Within DFT (r2SCAN), ScTiCo2Si2(011) (P2_1/c) (remark: on (011), with the saddle 0.42 eV below the gas) is found to have a r2SCAN N2(g) dissociative chemisorption barrier of 0.00 eV.

Ti3InN(100) (Pm-3m) was studied in DFT (r2SCAN) (remark: on the Ti2N side of (100), with the saddle 2.09 eV below the gas), where its r2SCAN N2(g) dissociative chemisorption barrier equals 0.00 eV.

Within DFT (r2SCAN), Th3ZrC4(01-18) (R-3m) (remark: on (01−18), next to C and Th) is found to have a r2SCAN N2(g) dissociative chemisorption barrier of 0.47 eV, an activation barrier E_a for N2(ads) dissociation calculated with the r2SCAN functional of 0.87 eV and a dissociative chemisorption energy of N2 with fragments on neighbouring sites at the r²SCAN level of -2.53 eV.